{"compound": "WRh2Ni", "space_group": "I4/mmm", "method": "PET-OMat-S (machine-learned potential)", "volume of the unit cell (Z = 2) [Å³]": 109.4}
{"compound": "HgZnSe₂", "space_group": "P4̄m2", "method": "LDA", "unit cell volume [Å³]": 98.17, "number of atoms in the cell": 4}
{"compound": "OsNb₈Mo₃O₃₂", "space_group": "P1", "method": "r2SCAN", "volume of the unit cell [Å³]": 617.3, "number of formula units Z": 1}
{"compound": "InGaAsSb", "space_group": "P3m1", "method": "PBE", "volume of the conventional unit cell (4 atoms) [Å³]": 119.6}
{"compound": "Mo₄Cr₃", "space_group": "I4/mmm", "method": "r2SCAN", "volume of the conventional unit cell [Å³]": 201.9, "number of formula units Z": 2}
{"compound": "Sc₂TaNbO₈", "space_group": "I4̄", "method": "PET-MAD-S 1.6 (machine-learned potential)", "cell volume [Å³]": 261.6, "number of atoms in the cell": 24}
{"compound": "Lu2In3Sn3", "space_group": "R-3m", "method": "r²SCAN+rVV10", "unit cell volume (hexagonal axes) [Å³]": 578.6, "number of formula units Z": 3}
{"compound": "Lu₄Os₇Ge₆", "space_group": "Im3̄m", "method": "PBE", "unit-cell volume (Z = 2) [Å³]": 572.6}
{"compound": "RbMnCrF6", "space_group": "P312", "method": "r²SCAN+U", "cell volume V (Z = 1) [Å³]": 153.8}
{"compound": "Zn₂TiGeO₆", "space_group": "R3", "method": "SevenNet-l3i5+D3(BJ) (machine-learned potential)", "conventional cell volume (hexagonal axes) [Å³]": 301.5, "number of atoms in the cell": 30}
{"compound": "Zr₃Mn₂Au", "space_group": "P4/mmm", "method": "SevenNet-l3i5 (machine-learned potential)", "unit-cell volume (6 atoms) [Å³]": 107.0}
{"compound": "WNbAl₁₀", "space_group": "P312", "method": "HSE06", "volume of the unit cell [Å³]": 187.3, "number of formula units Z": 1}
{"compound": "Y4Sc3", "space_group": "I4/mmm", "method": "PET-OMAD-S (machine-learned potential)", "cell volume V (Z = 2) [Å³]": 386.2}
{"compound": "Pb2SnTiO6", "space_group": "I4mm", "method": "SevenNet-0 (machine-learned potential)", "cell volume [Å³]": 269.0, "number of formula units Z": 2}
{"compound": "Li₂Nb₂Rh₃", "space_group": "I4/mmm", "method": "r²SCAN+rVV10", "unit cell volume [Å³]": 206.5, "number of formula units Z": 2, "volume per atom [Å³]": 14.75}
{"compound": "Y₂CoNiSe₆", "space_group": "R3̄", "method": "PET-OMat-S (machine-learned potential)", "cell volume (hexagonal axes, Z = 3) [Å³]": 600.5}